First-principles data

DFT-r2SCAN run on double perovskite Sr2MgOsO6 finished: cell volume = 244.2 Å³, number of atoms in the cell = 20
r2SCAN+rVV10 run on Ca2AgO2Br2 [I4/mmm] finished: cell volume (14 atoms) = 268.0 Å³, volume per atom = 19.14 Å³